HgTlF6 (P-1) / r2SCAN+D3(BJ) / E_f -1.56 eV/atom
Ge2V2O7 (No. 15) / r2SCAN+U / E_f -2.13 eV/atom
Ba2Lu2O5 (Ima2) / r2SCAN+rVV10 / E_f -3.41 eV/atom
FrBiBr6 (No. 148) / PET-MAD-S 1.6 (machine-learned potential) / E_f -0.95 eV/atom
CaReN2 (No. 123) / r²SCAN / E_f -0.81 eV/atom
Pb(XeF2)3(AsF6)2 (No. 12) / r2SCAN+rVV10 / E_f -1.79 eV/atom
RbLiGeBr4 (No. 11) / r2SCAN+rVV10 / E_f -1.29 eV/atom
Ca2Rh2Sn (No. 127) / r²SCAN / E_f -0.58 eV/atom
Rb2TcBr5Cl (No. 107) / r2SCAN+rVV10 / E_f -1.38 eV/atom
half-Heusler ZrCoAs / r²SCAN / E_f -0.89 eV/atom
BaRhAl6 (P4/mmm) / HSE06 (remark: doubtful: it includes the strain energy of another functional's geometry) / E_f -0.49 eV/atom
YScF6 (Fm-3m) / r²SCAN / E_f -4.32 eV/atom